Computed values

Formula, Symmetry, Theory, Remark, Result
Pb2ZnSe2Te, P-3m1, PBEsol, -, cell volume 157.5 Å³; number of formula units Z 1
MgHfPb2O6, No. 216, MACE-MPA-0 (machine-learned potential), -, cell volume (Z = 4) 578.6 Å³
YMnIr2Al, No. 119, PBEsol, not the ground state, cell volume 173.8 Å³; number of formula units Z 2; volume per atom 17.38 Å³
Hf2Cd, No. 139, PBEsol, -, cell volume 125.4 Å³; number of atoms in the cell 6
Sr2AgInO4, No. 123, PBE, -, cell volume 144.8 Å³; number of formula units Z 1
La3NdTe4Cl4, P-1, PBEsol, -, cell volume (Z = 2) 650.0 Å³
rock-salt YS, -, MACE-MPA-0 (machine-learned potential), -, cell volume (Z = 4) 170.0 Å³; volume per atom 21.25 Å³
Au2GaSe3, No. 9, PBEsol, -, cell volume (Z = 4) 584.3 Å³
Ag2GaTe3, Imm2, r²SCAN, -, cell volume 368.0 Å³; number of formula units Z 2
PbCdF4, No. 123, mBEEF, -, cell volume 93.15 Å³; number of atoms in the cell 6
MgZn11Ti24O60, No. 44, r²SCAN, -, cell volume (192 atoms) 2540 Å³
InGa3SbAs3, Amm2, PET-OMat-S (machine-learned potential), -, cell volume 431.1 Å³; number of atoms in the cell 16; volume per atom 26.94 Å³